Computed values

Al7N2P4As (space group R3m) was studied in PET-OMat-S (machine-learned potential), where its cell volume V (hexagonal axes, 42 atoms) equals 758.6 Å³.
Within MACE-MPA-0 (machine-learned potential), TaHfN (space group P4/nmm) is found to have a unit cell volume of 83.29 Å³ and a number of atoms in the cell of 6.
magnesium oxide (MgO) was studied in DFT-PBE, where its volume of the unit cell (8 atoms) equals 77.31 Å³ and its volume per atom equals 9.664 Å³.
Within r2SCAN+rVV10, V3Mn2Te8 (space group C2/m) is found to have a volume of the unit cell (Z = 2) of 673.9 Å³ and a volume per atom of 25.92 Å³.
Within rev-vdW-DF2, indium monoselenide (InSe) (space group C2/m) is found to have a conventional cell volume of 240.9 Å³, a number of formula units Z of 4 and a volume per atom of 30.11 Å³.
Within DFT-PBEsol, In2Ga2As3Sb (space group P3m1) is found to have a cell volume of 215.2 Å³ and a number of atoms in the cell of 8.
Within DFT-PBEsol, AlRb2H5 (space group P4/mmm) is found to have a cell volume V of 134.2 Å³ and a number of atoms in the cell of 8.
Within B3LYP, potassium hydroxide (KOH) (space group P21/c) is found to have a volume of the unit cell of 177.5 Å³, a number of atoms in the cell of 12 and a volume per atom of 14.79 Å³.